We ran DFT-PBEsol on TaW2MoN4 in Amm2 and found that its unit cell volume is 162.6 Å³, its number of atoms in the cell is 16 and its volume per atom is 10.16 Å³.

When tetragonal Mg3Ag2P2S in P4/mmm is calculated with PET-OMAD-S (machine-learned potential), the unit cell volume is 140.6 Å³ and the number of formula units Z is 1.

We ran EAM (force field) on tetragonal MgZr3Ti2 in P4/mmm and found that its unit cell volume is 125.1 Å³ and its number of atoms in the cell is 6.

We ran r2SCANh on triclinic LuMg24Al15N32 in P1 and found that its volume of the conventional unit cell (Z = 1) is 787.0 Å³.

When orthorhombic RbNbTeO6 in Imma is calculated with r2SCAN+rVV10, the unit cell volume (Z = 4) is 541.1 Å³.

When monoclinic FeTe5 in C2/m is calculated with DFT (r2SCAN) (remark: doubtful), the unit-cell volume (24 atoms) is 746.6 Å³ and the volume per atom is 31.11 Å³.

We ran r2SCAN+rVV10 on monoclinic PdPbS2Te in C2/m and found that its unit cell volume (20 atoms) is 567.4 Å³.

We ran DFT (r2SCAN) on RuFeCoGa in F-43m and found that its conventional cell volume (16 atoms) is 199.6 Å³ and its volume per atom is 12.48 Å³.

We ran DFT-PBEsol on tetragonal PbCdSeTe in P-4m2 and found that its volume of the conventional unit cell (Z = 2) is 292.4 Å³ and its volume per atom is 36.55 Å³.

We ran DFT (r2SCAN) on orthorhombic Ca2ScGaO5 in Ima2 and found that its unit cell volume is 466.6 Å³, its number of formula units Z is 4 and its volume per atom is 12.96 Å³.

When rhombohedral Pb3Nb4O13 in R3m is calculated with DFT (r2SCAN), the unit cell volume (hexagonal axes, 60 atoms) is 898.2 Å³ and the volume per atom is 14.97 Å³.

When rhombohedral Na6LaBi3 in R-3m is calculated with hybrid DFT (HSE06), the unit cell volume (hexagonal axes, 30 atoms) is 860.1 Å³.

When HfZrC2 in P-6m2 is calculated with PET-MAD-S 1.6 (machine-learned potential), the unit-cell volume (4 atoms) is 51.09 Å³.

We ran DFT (r2SCAN) on tetragonal ThZn3Ga in I4mm and found that its conventional cell volume (10 atoms) is 185.7 Å³ and its volume per atom is 18.57 Å³.

When tetragonal Mn2FeNi in I-4m2 is calculated with SevenNet-l3i5 (machine-learned potential) (remark: doubtful: it relaxed to a cell whose proportions differ from the given one's by over 8%), the volume of the unit cell is 89.86 Å³, the number of atoms in the cell is 8 and the volume per atom is 11.23 Å³.

We ran DFT (r2SCAN) on rhombohedral TiNb3C3 in R3m and found that its conventional cell volume (hexagonal axes) is 257.9 Å³ and its number of atoms in the cell is 21.

We ran optB88-vdW on tetragonal NiPtCu2 in I4/mmm and found that its cell volume (Z = 2) is 101.4 Å³.

When tetragonal ZnCdGe2As4 in I-4 is calculated with DFT-PBE, the unit-cell volume is 400.2 Å³ and the number of formula units Z is 2.

We ran DFT (r2SCAN) on hexagonal ThPtIn in P-62m and found that its cell volume V (Z = 3) is 209.6 Å³ and its volume per atom is 23.29 Å³.

We ran r2SCAN+rVV10 on RbPuSnCl6 in P312 and found that its cell volume (Z = 1) is 306.1 Å³.

When D024 HfPd3 in P6_3/mmc is calculated with BLYP, the unit-cell volume (Z = 4) is 272.0 Å³.

When rhombohedral Mg4RhPt2Au in R-3m is calculated with DFT (r2SCAN), the unit cell volume (hexagonal axes) is 375.8 Å³ and the number of formula units Z is 3.

We ran HSEsol on rhombohedral AgSnSe2 in R-3m and found that its unit cell volume (hexagonal axes, Z = 3) is 265.6 Å³ and its volume per atom is 22.13 Å³.

We ran DFT-PBE on orthorhombic W3GeSn5 in Fmm2 and found that its cell volume V is 693.1 Å³ and its number of formula units Z is 4.

When orthorhombic MgAu3 in Pmmn is calculated with EAM (force field), the unit-cell volume (8 atoms) is 143.4 Å³.

We ran B3LYP on rhombohedral MgHgO2 in R-3m and found that its unit-cell volume (hexagonal axes) is 166.2 Å³, its number of formula units Z is 3 and its volume per atom is 13.85 Å³.

We ran vdW-DF3-opt2 on perovskite YTiO3 and found that its cell volume V (20 atoms) is 228.8 Å³.

When triclinic Sc3Ge6SbTe12 in P-1 is calculated with r2SCAN+rVV10, the volume of the conventional unit cell (22 atoms) is 637.1 Å³ and the volume per atom is 28.96 Å³.

When tetragonal Cs2CaCl2I2 in I4/mmm is calculated with PET-OMat-S (machine-learned potential), the cell volume V is 598.1 Å³ and the number of formula units Z is 2.

We ran DFT (r2SCAN) on triclinic Ag6Mo10O33 in P-1 and found that its unit cell volume is 652.2 Å³, its number of formula units Z is 1 and its volume per atom is 13.31 Å³.

We ran DFT-PBEsol on SrMgZn2Ge2 in C2/m and found that its volume of the unit cell is 242.0 Å³, its number of atoms in the cell is 12 and its volume per atom is 20.17 Å³.

When rhombohedral MgPtO3 in R3c is calculated with hybrid DFT (HSE06), the unit cell volume (hexagonal axes, 30 atoms) is 310.9 Å³.